First-principles data

Compound	Space group	System	Method	Result
Zn2Au4ScY	R-3m	-	DFT (r2SCAN)	Y 4d electron count per atom (filled states) 2.4; mean energy of the filled yttrium 4d states measured from the Fermi level -2.77 eV; Sc 3d electron count per atom (filled states) 2.0; mean energy of the filled scandium 3d states measured from the Fermi level -2.75 eV; Au 5d electron count per atom (filled states) 9.7; mean energy of the filled gold 5d states measured from the Fermi level -5.03 eV
ZrGaBiO5	C2	-	r²SCAN+rVV10	density ρ 7.32 g/cm^3; cohesive energy (E_coh) 5.72 eV per atom
Cs3VO8C	Cm	absolute temperature 300 K	DFT (r2SCAN)	phonon thermal conductivity along b 0.53 W m-1 K-1
Zn4P6ON12	I-43m	F_O	r²SCAN with HSE06 band edges	luminescence band width at 300 K for capture of a hole by the defect with charge -1 0.65 eV
TiCrSr2O6	C2/m	-	r²SCAN+U	E_hull 16 meV per atom; density ρ 5.34 g/cm^3
Mg6Sr4F19	I23	-	DFT (r2SCAN)	first moment of the normalized strontium partial phonon density of states 103 1/cm; first moment of the normalized magnesium partial phonon density of states 357 1/cm; first moment of the normalized fluorine partial phonon density of states 265 1/cm
Rh4Ta3Hf	Cm	(001) plane strained biaxially by -0.8%	vdW-DF3-opt2	DOS near E_F (about ±0.2 eV) 0.759 states/eV per atom
Sr2Ni4GeSb3	P-4m2	-	DFT (r2SCAN)	intensity reflection coefficient at 450 nm 30 %; intensity reflection coefficient at 550 nm 42 %; intensity reflection coefficient at 633 nm 51 %; intensity reflection coefficient at 650 nm 52 %